| Formula | Symmetry | Theory | Result |
|---|---|---|---|
| MnCuAu2 | I4/mmm | r2SCAN | ħω_p 6.22 eV; root mean square (RMS) electron velocity on the Fermi surface 8.61 ×10⁵ m/s; ρ_0 × λ 11.3 ×10⁻¹⁶ Ω m²; minimum plasma frequency 6.11 eV; maximum plasma frequency 6.27 eV; resistivity–mean free path product along the best axis 11.1 ×10⁻¹⁶ Ω m² |
| MnNi₆Zn₂ | Fmmm | r2SCAN | ħω_p 5.03 eV; root mean square (RMS) electron velocity on the Fermi surface 3.63 ×10⁵ m/s; ρ_0 × λ 9.34 ×10⁻¹⁶ Ω m²; minimum plasma frequency 4.94 eV; maximum plasma frequency 5.18 eV; resistivity–mean free path product along the best axis 8.58 ×10⁻¹⁶ Ω m² |
| LaCuAu3 | Cmcm | r2SCAN | ħω_p 4.29 eV; root mean square (RMS) electron velocity on the Fermi surface 6.33 ×10⁵ m/s; ρ_0 × λ 17.7 ×10⁻¹⁶ Ω m²; minimum plasma frequency 4.15 eV; maximum plasma frequency 4.52 eV; resistivity–mean free path product along the best axis 16.9 ×10⁻¹⁶ Ω m² |
| CrMn₂SbN | P4/mmm | r2SCAN | ħω_p 3.21 eV; root mean square (RMS) electron velocity on the Fermi surface 4.30 ×10⁵ m/s; ρ_0 × λ 21.9 ×10⁻¹⁶ Ω m²; minimum plasma frequency 1.24 eV; maximum plasma frequency 3.83 eV; resistivity–mean free path product along the best axis 15.4 ×10⁻¹⁶ Ω m² |
| NbAl₂ | Cmmm | r2SCAN | ħω_p 4.15 eV; root mean square (RMS) electron velocity on the Fermi surface 5.06 ×10⁵ m/s; ρ_0 × λ 15.3 ×10⁻¹⁶ Ω m²; minimum plasma frequency 4.05 eV; maximum plasma frequency 4.30 eV; resistivity–mean free path product along the best axis 13.8 ×10⁻¹⁶ Ω m² |
| YScTe2 | R3m | r²SCAN+rVV10 | ħω_p 1.71 eV; root mean square (RMS) electron velocity on the Fermi surface 2.77 ×10⁵ m/s; ρ_0 × λ 51.0 ×10⁻¹⁶ Ω m²; minimum plasma frequency 1.51 eV; maximum plasma frequency 1.80 eV; resistivity–mean free path product along the best axis 49.7 ×10⁻¹⁶ Ω m² |
| Sr2Pt3AuGe4 | P-4m2 | r2SCAN | ħω_p 4.67 eV; root mean square (RMS) electron velocity on the Fermi surface 6.40 ×10⁵ m/s; ρ_0 × λ 15.1 ×10⁻¹⁶ Ω m²; minimum plasma frequency 2.82 eV; maximum plasma frequency 5.36 eV; resistivity–mean free path product along the best axis 11.4 ×10⁻¹⁶ Ω m² |
| La₄ZnAl₂ | R3̄m | r2SCAN | ħω_p 2.53 eV; root mean square (RMS) electron velocity on the Fermi surface 2.81 ×10⁵ m/s; ρ_0 × λ 22.9 ×10⁻¹⁶ Ω m²; minimum plasma frequency 2.42 eV; maximum plasma frequency 2.59 eV; resistivity–mean free path product along the best axis 21.8 ×10⁻¹⁶ Ω m² |
| delta-titanium hydride | - | r2SCAN | ħω_p 3.08 eV; root mean square (RMS) electron velocity on the Fermi surface 2.31 ×10⁵ m/s; ρ_0 × λ 13.0 ×10⁻¹⁶ Ω m²; spin polarization of the current 3 % |
| ZrTi₃As₄ | P3m1 | r2SCAN | ħω_p 2.49 eV; root mean square (RMS) electron velocity on the Fermi surface 3.09 ×10⁵ m/s; ρ_0 × λ 26.0 ×10⁻¹⁶ Ω m²; minimum plasma frequency 1.90 eV; maximum plasma frequency 2.74 eV; resistivity–mean free path product along the best axis 22.5 ×10⁻¹⁶ Ω m² |
| Hf3ZrRh2 | P4mm | r2SCAN | ħω_p 4.01 eV; root mean square (RMS) electron velocity on the Fermi surface 4.10 ×10⁵ m/s; ρ_0 × λ 13.5 ×10⁻¹⁶ Ω m²; minimum plasma frequency 3.50 eV; maximum plasma frequency 4.24 eV; resistivity–mean free path product along the best axis 12.1 ×10⁻¹⁶ Ω m² |
| SrCaZn₂Ge₂ | P3̄m1 | r2SCAN | ħω_p 1.22 eV; root mean square (RMS) electron velocity on the Fermi surface 3.33 ×10⁵ m/s; ρ_0 × λ 137 ×10⁻¹⁶ Ω m²; minimum plasma frequency 0.82 eV; maximum plasma frequency 1.38 eV; resistivity–mean free path product along the best axis 121 ×10⁻¹⁶ Ω m² |